Computed values

Task: estimate the PBEsol result for HfRuGe (Pnma).
Answer: unit cell volume 193.8 Å³, number of formula units Z 4 and volume per atom 16.15 Å³

Q: What does r2SCAN give for Ti$_{4}$N$_{2}$PSe (P$\bar{6}$m2)?
A: The unit cell volume is 100.8 Å³ and the number of formula units Z is 1.

Q: What does HSE06 give for LuBiO$_{3}$ (R3c)?
A: The unit cell volume (hexagonal axes) is 471.9 Å³ and the number of atoms in the cell is 30.

Task: estimate the MACE-MPA-0 (machine-learned potential) result for ScNi$_{4}$As$_{2}$ (P4$_{2}$/mnm).
Answer: unit cell volume (Z = 2) 190.5 Å³

Q: What does r2SCAN give for Gd$_{11}$YAl$_{20}$O$_{48}$ (F222)?
A: The unit cell volume is 3542 Å³, the number of atoms in the cell is 320 and the volume per atom is 11.07 Å³.

Task: estimate the PBEsol result for HfMoWC$_{2}$ (R3m).
Answer: unit cell volume (hexagonal axes, Z = 3) 185.9 Å³ and volume per atom 12.39 Å³

Q: What does vdW-DF-cx give for magnesium tetrafluoroborate (P$\bar{3}$m1)?
A: The unit cell volume is 120.4 Å³ and the number of formula units Z is 1.

Q: What does rigid-ion Morse (force field) give for Sr$_{4}$TiGeO$_{8}$ (Cmmm)?
A: The unit cell volume (28 atoms) is 377.5 Å³ and the volume per atom is 13.48 Å³.

Q: What does HSE06 give for TaNbInC (P$\bar{3}$m1)?
A: The unit cell volume (Z = 2) is 124.2 Å³ and the volume per atom is 15.53 Å³.

Task: estimate the r2SCAN result for V$_{2}$W$_{2}$Mo$_{3}$ (C2/m).
Answer: unit cell volume (14 atoms) 211.0 Å³ and volume per atom 15.07 Å³

Q: What does PBEsol give for TaNbAu8Ag2 (P4/mmm)?
A: The unit cell volume is 202.8 Å³ and the number of formula units Z is 1.

Task: estimate the r2SCAN+rVV10 result for Th$_{3}$B$_{2}$C$_{3}$ (Cmmm).
Answer: unit cell volume 250.7 Å³ and number of formula units Z 2

Q: What does r2SCAN give for Nb$_{4}$TaVC$_{2}$N$_{4}$ (Cm)?
A: The unit cell volume (24 atoms) is 256.9 Å³.

Task: estimate the r2SCAN+rVV10 result for Os4Pd5 (I4/mmm).
Answer: unit cell volume (18 atoms) 258.6 Å³

Q: What does r2SCAN give for Ti$_{8}$Si (I4/mmm)?
A: The unit cell volume is 296.1 Å³, the number of formula units Z is 2 and the volume per atom is 16.45 Å³.

Task: estimate the PET-OMat-S+D3(BJ) (machine-learned potential) result for BiSbTe$_{3}$ (R$\bar{3}$m).
Answer: unit cell volume (hexagonal axes, Z = 6) 989.8 Å³

Task: estimate the PET-OMat-S (machine-learned potential) result for Ti$_{5}$Ga (P2/m).
Answer: unit cell volume (Z = 1) 100.5 Å³

Q: What does B3LYP give for Y$_{5}$InN$_{6}$ (P2/m)?
A: The unit cell volume is 175.3 Å³ and the number of formula units Z is 1.

Task: estimate the PET-MAD-S 1.6 (machine-learned potential) result for YSc$_{4}$BN$_{6}$ (P3m1).
Answer: unit cell volume 164.2 Å³ and number of formula units Z 1

Task: estimate the LDA result for HgSiSb$_{2}$ (R3m).
Answer: unit cell volume (hexagonal axes) 359.7 Å³, number of formula units Z 3 and volume per atom 29.98 Å³

Task: estimate the MACE-MPA-0 (machine-learned potential) result for Mg2HfO4 (Imma).
Answer: unit cell volume 336.0 Å³, number of formula units Z 4 and volume per atom 12.00 Å³

Q: What does PET-OMat-S (machine-learned potential) give for RuPtAgAl (F$\bar{4}$3m)?
A: The unit cell volume (16 atoms) is 247.0 Å³.

Task: estimate the LDA result for ordered Si$_{0.5}$Ge$_{0.5}$ (P6$_{3}$/mmc).
Answer: unit cell volume 68.96 Å³ and number of atoms in the cell 4

Task: estimate the PBEsol result for SrGa$_{4}$ (I4/mmm).
Answer: unit cell volume 208.9 Å³ and number of formula units Z 2